Calculated properties

1. ordered Cd$_{0.125}$Zn$_{0.875}$S$_{0.875}$Se$_{0.125}$ in P3m1: PBEsol+D3(BJ) cell volume (16 atoms) 313.7 Å³
2. Ir$_2$Zr$_2$Ca in I4/mmm: r²SCAN cell volume (Z = 2) 199.4 Å³
3. ThRh3 in Pm-3m: SevenNet-0 (machine-learned potential) cell volume (4 atoms) 70.95 Å³
4. β-HfNI: LDA cell volume (hexagonal axes, 18 atoms) 355.3 Å³
5. SnAgAuPd in R$\bar{3}$m: PBE cell volume (hexagonal axes) 442.4 Å³, number of atoms in the cell 24, volume per atom 18.43 Å³
6. SnF$_4$ in I4/mmm: OFR2 cell volume (Z = 2) 130.6 Å³
7. Ge3N4 in P31c: r²SCAN cell volume 347.2 Å³, number of formula units Z 4
8. AlZn$_3$La in I4mm: PBEsol cell volume 192.0 Å³, number of atoms in the cell 10
9. Zn4SSeTe2 in #6: PET-OMat-S+D3(BJ) (machine-learned potential) cell volume 196.6 Å³, number of formula units Z 1
10. U$_2$LaNa$_3$Se$_6$ in C2/m: r2SCAN+rVV10 cell volume (Z = 2) 650.2 Å³
11. ordered Hf$_{0.5}$Zr$_{0.5}$TiTe$_3$ in Pm: PET-OMat-S (machine-learned potential) cell volume (10 atoms) 265.6 Å³
12. fcc Pd: PBE cell volume (4 atoms) 60.96 Å³
13. NaSbO$_2$ in C2/c: PBEsol (remark: doubtful: it relaxed to a cell whose proportions differ from the given one's by over 8%) cell volume 242.0 Å³, number of formula units Z 4, volume per atom 15.13 Å³
14. Cu$_6$WTi$_2$ in P6/mmm: r²SCAN cell volume (9 atoms) 115.9 Å³, volume per atom 12.88 Å³
15. Hg$_2$CdMgS$_4$ in P$\bar{4}$m2: PET-MAD-S 1.6 (machine-learned potential) cell volume 200.4 Å³, number of formula units Z 1, volume per atom 25.05 Å³
16. zinc-blende AlP in F-43m: PBEsol cell volume 164.3 Å³, number of formula units Z 4
17. Bi$_3$NaO$_4$Br$_2$ in Amm2: r²SCAN cell volume 393.2 Å³, number of formula units Z 2
18. Al$_4$CuRu in I422: PET-MAD-S 1.6 (machine-learned potential) cell volume (12 atoms) 194.8 Å³, volume per atom 16.24 Å³
19. NiCu$_2$Ba in R3m: PET-OMat-S (machine-learned potential) cell volume (hexagonal axes) 252.5 Å³, number of atoms in the cell 12
20. In$_2$AlSe$_2$P$_2$ in C2/m: LDA cell volume (14 atoms) 294.2 Å³, volume per atom 21.01 Å³
21. Ni$_2$CoFe in Fm$\bar{3}$m: PBEsol cell volume 172.3 Å³, number of formula units Z 4
22. VHfO$_4$ in R$\bar{3}$m: PBEsol cell volume (hexagonal axes, 18 atoms) 173.0 Å³
23. Zr$_3$HfSi$_4$ in Pmmm: PBEsol cell volume 138.8 Å³, number of formula units Z 1, volume per atom 17.35 Å³
24. NaSrCaNF2 in P3m1: r²SCAN cell volume 93.66 Å³, number of formula units Z 1